Computed values

TiCdMg2 (P4/mmm) / PBEsol / D(E) averaged from about 0.4 eV below to about 0.4 eV above E_F: 0.903 states/eV per atom / Γ-point frequency of the computational cell's topmost phonon branch: 295.1 1/cm